Calculated properties

monoclinic AcS6Sr2U [P21/c, no. 14] | r²SCAN+rVV10 | Ac 6d orbital occupancy per atom 1.9 | Ac 5f orbital occupancy per atom 0.5 | VBM-referenced center of mass of the occupied Ac 5f partial DOS -2.59 eV | U 6d orbital occupancy per atom 2.7 | U 5f orbital occupancy per atom 2.8 | VBM-referenced center of mass of the occupied U 5f partial DOS -0.90 eV
tetragonal Co2Fe [P4/mmm, no. 123] | r²SCAN + SOC | magnetic anisotropy energy density -0.60 MJ/m³ | magnetocrystalline anisotropy energy -0.042 meV per magnetic atom | μ₀M_spin 2.29 T